DFT results

We ran DFT (r2SCAN) on CaCu4Sb2 (R-3m, no. 166) and found that its calcium electric field gradient (Vzz) is -0.37 ×10²¹ V/m², its quadrupole asymmetry parameter for calcium is 0.00, its unsigned quadrupole coupling constant (QCC) of Ca is 0.361 MHz, its highest ν_NQR(Ca) is 0.077 MHz, its antimony electric field gradient (Vzz) is 1.82 ×10²¹ V/m² and its quadrupole asymmetry parameter for antimony is 0.00.

When a crystalline RuW gate on Al2O3, interfacial oxygen 4.5 nm⁻² is calculated with r2SCAN with HSE06 band edges (remark: a learned potential made the glass; doubtful), the p-SBH is 3.674 eV.

When a Zr_Hf center (6-fold site) in Hf5Si4 (P4_12_12, no. 92) (1/20 substitution) is calculated with r2SCAN+SOC, the density of states N(E) averaged over approximately EF ± 0.4 eV is 0.485 states/eV per atom.

When AgCuAu2 (Pmm2, no. 25) is calculated with PET-OMAD-S (machine-learned potential) (remark: without LO-TO splitting), the top zone-centre optical mode is 183 1/cm.

We ran DFT (r2SCAN) on SrNiGa (P4/nmm) and found that its Bader partial charge averaged over Sr sites is 1.25 e, its Bader partial charge averaged over Ni sites is -0.57 e and its Bader partial charge averaged over Ga sites is -0.68 e.

When BaAl2H8 (barium tetrahydroaluminate) (R-3m, no. 166) is calculated with DFT (r2SCAN), the Bader partial charge averaged over Ba sites is 1.55 e, the Bader partial charge averaged over Al sites is 2.28 e and the Bader partial charge averaged over H sites is -0.76 e.

We ran hybrid DFT (HSE06) on Ca2Rh4Sn3Ge (P-4m2) and found that its calculated bandgap energy is 0.00 eV.

When Y2Cu3AgGe4 (P-4m2, no. 115) is calculated with DFT (r2SCAN), the real part of the dielectric function at 633 nm is -1.5 and the Im(ε) at 633 nm is 20.

When a Cd_Mg center in MgCd3Se4 (P-43m, no. 215) (defect formation energy minimized over growth conditions) is calculated with r2SCAN+rVV10 with HSE06 band edges, the formation energy in the +2 charge state with the Fermi level at the valence band maximum is 0.83 eV and the formation energy in the 0 charge state with the Fermi level at the valence band maximum is -0.03 eV.

When WMo8 (I4/mmm, no. 139) is calculated with DFT (r2SCAN), the ρλ product along the least favorable axis is 7.22 ×10⁻¹⁶ Ω m².

When a V_Ag center in Ag2WO4 (silver tungsten oxide) (Pnnm, no. 58) (Wyckoff position 4e at (0, 0, 0.28)) is calculated with r2SCAN with HSE06 band edges (remark: further charges may be stable), the (0/-) defect level above the top of the valence band is 0.48 eV and the (0/-) defect level below the bottom of the conduction band is 2.42 eV.

When CuHg2BSe4 (I-4, no. 82) is calculated with QSGW with the vertex, the bandgap Eg (QSGW + vertex) is 0.81 eV and the smallest direct gap in vertex-corrected quasiparticle self-consistent GW is 0.81 eV.

When Ca3AgGa2 (Cmmm, no. 65) is calculated with DFT (r2SCAN), the average Bader volume of Ca is 14.9 Å³, the average Bader volume of Ag is 33.9 Å³ and the average Bader volume of Ga is 34.3 Å³.

When a film of Pt(001) on tetragonal zirconia-structured HfO2(001) is calculated with r2SCAN+rVV10, the equilibrium interfacial distance d0 is 1.84 angstrom.

We ran hybrid DFT (HSE06) on Ga2GeO4F2 (Pnma) and found that its electronic dielectric constant is 3.02, its optical refractive index is 1.74, its optical birefringence is 0.025, its below-gap reflectance is 0.072 and its optical polarizability is 9.43 Å³ per formula unit.

We ran DFT (r2SCAN) on Na4Cr3USe8 (R-3m) and found that its calculated band gap including spin-orbit coupling is 0.00 eV.

We ran DFT (r2SCAN) on MgCd3SeTe3 (Pmm2, no. 25) (-2% axial strain in the [010] direction) and found that its E(ε) − E(0) is 1.749 meV/atom and its σ_uniaxial (tensile > 0) is -0.854 GPa.

We ran LDA (VWN) on GaAlPAs (P3m1, no. 156) (biaxially strained by -1.5% in the (0001) plane) and found that its harmonic average of the effective mass of holes over crystal directions is 0.190 mₑ.

When a Cl_O center in HfAs8O18 (C2/c, no. 15) (8f (0.2, 0.44, 0.56), growth conditions giving the lowest defect formation energy) is calculated with r2SCAN with HSE06 band edges, the formation energy with the Fermi level at midgap is 1.92 eV.

When CaLaBiTe (R3m, no. 160) is calculated with r2SCAN+rVV10, the average Bader volume of Ca is 15.4 Å³, the average Bader volume of La is 24.5 Å³, the average Bader volume of Bi is 49.8 Å³ and the average Bader volume of Te is 48.5 Å³.

When the (101) surface plane of VB4 (Pnnm, no. 58) is calculated with DFT (r2SCAN), the vacuum work function is 4.64 eV.

When NbS (niobium(II) sulfide) (P-6m2, no. 187) (-0.75% axial strain in the [1-100] direction) is calculated with LDA (VWN), the density of states N(E) averaged over approximately EF ± 0.2 eV is 0.623 states/eV per atom and the Fermi-surface average of vF is 5.657 10⁵ m/s.

When Nb2Ti2CN2 (Imm2) is calculated with SG4, the density of states N(E) averaged over approximately EF ± 0.2 eV is 0.473 states/eV per atom.

When a Nb3Au2 contact to SiGe(110) is calculated with DFT (r2SCAN), the specific interface energy γi is 0.48 J/m^2.

When the Ti 2p core level of La4Ti3O12 (R-3) (reference: titanium, in space group 194) is calculated with DFT (r2SCAN), the binding energy relative to the valence band maximum is 454.95 eV, the core-level shift (CLS) is 1.15 eV, the initial-state term of the binding energy shift ΔEB is -0.69 eV and the final-state screening contribution to the chemical shift is 1.84 eV.

When a Mg_Ga center in SrGa2Si2O8 feldspar (8f (0.13, 0.07, 0.88), growth conditions giving the lowest defect formation energy) is calculated with r2SCAN with HSE06 band edges (remark: further charges may be stable), the formation energy in the 0 charge state with the Fermi level at the valence band maximum is 1.70 eV and the formation energy in the -1 charge state with the Fermi level at the valence band maximum is 3.77 eV.

We ran r2SCAN+U on CsK2TiF6 (P21/c) and found that its Bader partial charge averaged over Cs sites is 0.93 e, its Bader partial charge averaged over K sites is 0.90 e, its Bader partial charge averaged over Ti sites is 2.20 e and its Bader partial charge averaged over F sites is -0.82 e.

We ran DFT (r2SCAN) on Cu4Te5Se (Pmmn) and found that its selenium electric field gradient (Vzz) is 13.0 ×10²¹ V/m² and its quadrupole asymmetry parameter for selenium is 0.54.

We ran DFT (r2SCAN) on Ti3MoN4 (Pm-3m) (remark: metallic, and in good metals electrons carry most of the heat) and found that its ratio of bulk to shear moduli (K/G) is 1.88, its speed of longitudinal sound waves is 9.14 km/s, its transverse elastic wave velocity vt is 5.10 km/s, its vm is 5.68 km/s, its ΘD is 794 K and its minimum lattice thermal conductivity is 2.4 W m⁻¹ K⁻¹.

We ran DFT (r2SCAN) on a neutral O interstitial in Ba3FeSn2O9 (P-3m1) (30-atom cell) and found that its greatest distance moved by any host atom is 0.651 angstrom.

We ran DFT (r2SCAN) on BeP2 (C2/c) and found that its CBM effective mass is 0.47 mₑ.

We ran r2SCAN+rVV10 on Pa(HPO3)2 (P-3m1, no. 164) and found that its net magnetic moment μ is 0.09 μ_B/atom.